Computed values

| Formula | Symmetry | System | Functional | Result |
|---|---|---|---|---|
| YB2 on Si(110) | - | - | DFT-r2SCAN | specific interfacial energy 1.07 J/m^2 |
| Mn3Rh4Si | I4/mmm | - | DFT-r2SCAN | L* value 76; CIELAB a* 1; colour coordinate b* 4; metric chroma C*$_{ab}$ 4 |
| Sc$_{2}$GeTe$_{4}$ | C2/m, No. 12 | temperature: 300 | Boltzmann equation in r2SCAN+rVV10 | average lattice thermal conductivity at 300 K (r2SCAN+rVV10) 1.46 W/m·K; lattice thermal conductivity along the least conductive direction at 300 K (BTE, r2SCAN) 1.08 W/m·K; κ$_{ph}$ anisotropy ratio (max/min, 300 K, r2SCAN-BTE) 1.79; average phonon broadening relative to mode frequency at 300 K from the BTE with the r2SCAN functional 4.13 %; wave-like tunneling fraction of the lattice thermal conductivity at 300 K from the Boltzmann transport equation with r2SCAN 12.04 % |
| rubidium thulium sulfide RbTmS$_{2}$ | R-3m, No. 166 | - | r2SCAN+rVV10 | root-mean-square displacement of Rb along one axis at 0 K 0.049 Å; root-mean-square displacement of Tm along one axis at 0 K 0.034 Å; root-mean-square displacement of S along one axis at 0 K 0.051 Å |